Computed values

| Compound | Space group | Functional | Remark | Result |
|---|---|---|---|---|
| HfTi$_3$Zn$_2$ | #99 | DFT (PBEsol) | - | unit cell volume 99.17 Å³; number of formula units Z 1; volume per atom 16.53 Å³ |
| LuScAl$_4$O$_8$ | #12 | PET-OMat-S (machine-learned potential) | - | conventional cell volume (Z = 2) 314.6 Å³ |
| As6O4Se5 | Pmn21 | r²SCAN+rVV10 | - | volume of the conventional unit cell 693.0 Å³; number of atoms in the cell 30; volume per atom 23.10 Å³ |
| CdHg$_2$SeTe$_2$ | #156 | Stillinger-Weber (force field) | - | unit cell volume (6 atoms) 191.2 Å³ |
| GeSiO$_4$ | #109 | DFT (PBEsol) | - | cell volume 207.2 Å³; number of formula units Z 4 |
| HfW2O8 | P213 | r2SCAN meta-GGA | - | unit cell volume 771.3 Å³; number of atoms in the cell 44 |
| HfZrSiPd | #6 | PET-MAD-S 1.6 (machine-learned potential) | - | conventional cell volume 146.0 Å³; number of formula units Z 2; volume per atom 18.24 Å³ |
| CaPt$_5$ | #191 | DFT (PBEsol) | - | volume of the unit cell (6 atoms) 106.9 Å³ |
| TiNbC2 | R-3m | SevenNet-0 (machine-learned potential) | - | conventional cell volume (hexagonal axes, 12 atoms) 129.9 Å³; volume per atom 10.83 Å³ |
| SiGeS$_2$ | #5 | rev-vdW-DF2 | - | unit-cell volume 200.4 Å³; number of formula units Z 2 |
| LiCu$_2$AsS$_4$ | #121 | HSE06 hybrid DFT | - | cell volume V 305.8 Å³; number of atoms in the cell 16; volume per atom 19.11 Å³ |
| Mg$_3$ZrTi$_2$Pd$_6$ | #71 | HSE06 hybrid DFT | - | volume of the unit cell (24 atoms) 388.5 Å³ |
| Au$_5$Ge | #155 | r2SCAN meta-GGA | - | unit cell volume (hexagonal axes, Z = 3) 316.7 Å³ |
| BC2N | Pmm2 | DFT-LDA | - | conventional cell volume 22.87 Å³; number of formula units Z 1; volume per atom 5.718 Å³ |
| CaGaN | P4/nmm | r2SCAN meta-GGA | - | unit cell volume 95.22 Å³; number of atoms in the cell 6 |
| Sm$_2$Mo$_2$C$_3$ | #12 | r2SCAN meta-GGA | - | unit-cell volume 217.0 Å³; number of formula units Z 2 |
| SiS$_2$ | #137 | r²SCAN+rVV10 | - | unit cell volume 125.2 Å³; number of formula units Z 2 |
| TiCo | Pnma | HSE06 hybrid DFT | - | unit cell volume 103.2 Å³; number of atoms in the cell 8; volume per atom 12.91 Å³ |
| PdGa2S4 | C2/m | rVV10 | - | cell volume (Z = 2) 298.1 Å³ |
| MgAg | #166 | EAM (force field) | doubtful: it relaxed to a cell whose proportions differ from the given one's by over 8% | unit cell volume (hexagonal axes, Z = 3) 116.8 Å³; volume per atom 19.46 Å³ |
| AlBAs2 | P-4m2 | r²SCAN0 | - | cell volume (8 atoms) 141.6 Å³; volume per atom 17.69 Å³ |
| VPdCuP2 | P-4m2 | r²SCAN+rVV10 | - | unit cell volume (Z = 1) 80.60 Å³; volume per atom 16.12 Å³ |
| B$_3$N$_2$P | #156 | PET-OMat-S (machine-learned potential) | - | unit cell volume (6 atoms) 46.36 Å³ |
| NiC$_6$ON$_2$H$_4$Cl$_2$ | #13 | r²SCAN+rVV10 | - | cell volume (Z = 2) 364.8 Å³ |
| Na$_2$Be$_2$AsP | #12 | r2SCAN meta-GGA | - | unit cell volume 428.5 Å³; number of atoms in the cell 24 |
| NaLaTi2O6 | R3 | rev-vdW-DF2 | - | unit cell volume (hexagonal axes) 348.0 Å³; number of atoms in the cell 30 |
| TiMoGe$_2$Si$_2$ | #5 | HSEsol | - | unit-cell volume 169.8 Å³; number of atoms in the cell 12; volume per atom 14.15 Å³ |
| LaCoAl | Pnma | r2SCAN meta-GGA | - | unit-cell volume (12 atoms) 232.1 Å³; volume per atom 19.34 Å³ |
| BaWN$_3$ | #12 | PET-OMAD-S (machine-learned potential) | - | volume of the unit cell (20 atoms) 333.3 Å³ |
| NiAs-type SnCu | #194 | TM | - | volume of the conventional unit cell (4 atoms) 72.22 Å³ |
| HfSSe | #156 | PET-OMat-S+D3(BJ) (machine-learned potential) | - | unit cell volume 68.84 Å³; number of formula units Z 1 |
| NpGeO$_4$ | #141 | DFT (PBE) | - | conventional cell volume (Z = 4) 333.1 Å³; volume per atom 13.88 Å³ |